We ran LAK on HgCa2P2 in I4/mmm and found that its volume of the unit cell is 278.8 Å³, its number of atoms in the cell is 10 and its volume per atom is 27.88 Å³.
We ran r²SCAN on TiLiSi in P63/mmc and found that its cell volume V is 88.56 Å³, its number of formula units Z is 2 and its volume per atom is 14.76 Å³.
When SnPd4Y2Si3 in Amm2 is calculated with PET-OMat-S (machine-learned potential), the volume of the unit cell is 369.7 Å³ and the number of atoms in the cell is 20.
When ZrNbN2 in C2/m is calculated with GGA-PBEsol, the cell volume (8 atoms) is 89.00 Å³ and the volume per atom is 11.13 Å³.